Computed values

At the WC level, SrVS3 in Cmc21 shows a total spin moment of 0.58 μB per formula unit.
According to r²SCAN+rVV10, monoclinic Mn2F7 in P21/m has a net magnetisation per formula unit of 0.00 μB.
According to r2SCAN meta-GGA, cubic Mn3GaB in Pm-3m has a magnetic moment per formula unit of 9.68 μB.
According to r2SCAN meta-GGA, tetragonal MnPd5P in P4/mmm has a net magnetic moment of 4.65 μB per formula unit.